First-principles data

YMnAlO5 in Pbam, 600 K / r2SCAN+U / lattice thermal conductivity 7.1 W/(m K) / isotopically pure lattice thermal conductivity 7.1 W/(m K) / lattice thermal conductivity in 100 nm grains 5.2 W/(m K) / lattice thermal diffusivity 2.0 mm²/s / isochoric heat capacity 3.56 MJ/(m³ K) / heat capacity weighted anharmonic linewidth percent of frequency 2.2